{"compound": "monoclinic C16H20S2Si2", "space_group": "P2_1/c, no. 14", "method": "r2SCAN+rVV10", "energy above hull (E_hull) [meV/atom]": 228, "E_coh per atom [eV/atom]": 4.65, "crystallographic density Dx [g/cm³]": 1.31}
{"compound": "triclinic C9H9Cl2N3O3S", "space_group": "P-1, no. 2", "method": "r2SCAN+rVV10", "energy above hull (E_hull) [meV/atom]": 284, "E_coh per atom [eV/atom]": 4.70, "crystallographic density Dx [g/cm³]": 1.75}
{"compound": "rhombohedral AuBiS2", "space_group": "R-3m, no. 166", "method": "r2SCAN+rVV10", "energy above hull (E_hull) [meV/atom]": 91, "E_coh per atom [eV/atom]": 3.34, "crystallographic density Dx [g/cm³]": 6.97, "ΔEf with SOC [eV/atom]": -0.120}
{"compound": "trigonal NiCsSbCl6", "space_group": "P312, no. 149", "method": "r2SCAN+U+rVV10", "energy above hull (E_hull) [meV/atom]": 77, "crystallographic density Dx [g/cm³]": 3.01, "ΔEf with SOC [eV/atom]": -1.268}
{"compound": "claudetite II (As2O3)", "method": "r2SCAN+rVV10", "energy above hull (E_hull) [meV/atom]": 7, "E_coh per atom [eV/atom]": 4.23, "crystallographic density Dx [g/cm³]": 4.11, "experiment": "cohesive energy 4.1007 eV per atom (claudetite, 0 K), density 4020 kg/m³ (monoclinic (claudetite II))"}
{"compound": "orthorhombic SnPbCd2Cs4", "space_group": "Amm2, no. 38", "method": "r²SCAN", "energy above hull (E_hull) [meV/atom]": 0.0, "E_coh per atom [eV/atom]": 1.66, "crystallographic density Dx [g/cm³]": 4.74, "ΔEf with SOC [eV/atom]": -0.300}
{"compound": "triclinic AuTl2AsBr6", "space_group": "P1, no. 1", "method": "r2SCAN+rVV10", "energy above hull (E_hull) [meV/atom]": 34, "E_coh per atom [eV/atom]": 2.62, "crystallographic density Dx [g/cm³]": 6.23, "ΔEf with SOC [eV/atom]": -0.536}
{"compound": "trigonal UHg2RbCl6", "space_group": "P-3m1, no. 164", "method": "r2SCAN+rVV10", "energy above hull (E_hull) [meV/atom]": 144, "E_coh per atom [eV/atom]": 3.22, "crystallographic density Dx [g/cm³]": 4.52, "ΔEf with SOC [eV/atom]": -1.592}